| Compound | Space group | Case | Method | Remark | Result |
|---|---|---|---|---|---|
| LiBa<sub>3</sub>OsO<sub>6</sub> | #167 | - | r²SCAN | - | volume 15.6 Å³/atom |
| CaIn<sub>2</sub>Te<sub>4</sub> | #87 | - | r2SCAN+rVV10 | - | calculated least direct gap 1.78 eV; calculated band gap with spin-orbit coupling 1.09 eV |
| Sc4Ga3Al | Pmm2 | - | r²SCAN | - | bulk modulus 80 GPa |
| TiNb<sub>2</sub>Mo<sub>2</sub>N<sub>5</sub> | #156 | - | LDA (VWN) | - | density of states within about 0.2 eV of the Fermi level 0.407 states/eV per atom |
| YGe<sub>2</sub>NbO<sub>8</sub> | #82 | - | r²SCAN | - | volume 10.6 Å³/atom |
| LiTbGe | #189 | - | r2SCAN + SOC | The undoped crystal's own electrons and holes change the coefficient by 10 μV/K or more up to 10²⁰ per cm³ at 300 K, up to 10²⁰ at 600 K and up to 10²¹ at 900 K, and the second set's often at heavier doping and lower temperature too. Those values, of which some even have their sign reversed, hang on the overlap, and on giving electrons and holes the same relaxation time. r2SCAN can close a real gap. In the DFT code and without spin-orbit coupling, HSE06 gives these bands no gap | undoped Seebeck coefficient (a, 300 K) 1 μV/K; undoped Seebeck coefficient (a, 600 K) 21 μV/K; undoped Seebeck coefficient (a, 900 K) 34 μV/K; undoped Seebeck coefficient (c, 300 K) -64 μV/K; undoped Seebeck coefficient (c, 600 K) -60 μV/K; undoped Seebeck coefficient (c, 900 K) -52 μV/K |
| Na<sub>2</sub>CrMoO<sub>4</sub> | #10 | - | r2SCAN+U | - | quadrupole coupling size (Mo) 1.86 MHz; highest NQR line (Mo) 0.508 MHz |
| MgCdS<sub>2</sub> | #156 | - | r²SCAN | - | electron Frohlich coupling 0.754; electron polaron binding 32 meV; electron polaron mass 0.26 m_e; hole Frohlich coupling 1.67; hole polaron binding 73 meV; hole polaron mass 1.8 m_e |
| Sc<sub>2</sub>Zr<sub>2</sub>Cd | #139 | - | MACE-MPA-0 (machine-learned potential) | - | shear modulus (Hill average) 33.76 GPa; Young's modulus (Hill average) 86.73 GPa; elastic constant C11 117.4 GPa; elastic constant C12 19.85 GPa; elastic constant C13 59.84 GPa; elastic constant C33 93.03 GPa |
| CoIn<sub>3</sub> | #62 | - | r²SCAN | - | states at the Fermi level 0.42 per eV per atom |
| In2Zr5N3 | R-3m | - | r²SCAN | - | energy of formation -1.36 eV/atom |
| Cs<sub>6</sub>Fe<sub>2</sub>O<sub>5</sub> | #12 | - | r2SCAN+U+rVV10 | - | bulk modulus 34 GPa |
| AuGeSb | #216 | +3% uniaxial strain along [110] | r²SCAN | - | density 9.213 g/cm³; mean distance to the nearest neighbour 2.801 Å; shortest distance from Au to its first shell of neighbours 2.790 Å; longest distance from Au to its first shell of neighbours 2.892 Å; mean transverse strain -1.219 % |
| LaTi<sub>2</sub>NiPd | #107 | - | GGA-PBEsol | - | density of states within about 0.2 eV of the Fermi level 0.954 states/eV per atom; shear modulus (Hill average) 33.76 GPa; Young's modulus (Hill average) 91.68 GPa; elastic constant C11 168.4 GPa; elastic constant C12 80.34 GPa; elastic constant C13 86.91 GPa |
| GeSi<sub>2</sub>O<sub>6</sub> | #15 | valence-band holes | r2SCAN + SOC | - | highest power factor over relaxation time (300 K) 6.9 ×10¹⁰ W/(m K² s); highest power factor over relaxation time (600 K) 14 ×10¹⁰ W/(m K² s); highest power factor over relaxation time (900 K) 17 ×10¹⁰ W/(m K² s) |
| MoS<sub>2</sub> (0001) (R3m) on SnSe<sub>2</sub> (0001) (P-3m1) | - | - | r2SCAN+rVV10 with HSE06 band edges | - | valence offset (film less substrate) 0.518 eV; conduction offset (film less substrate) 0.660 eV |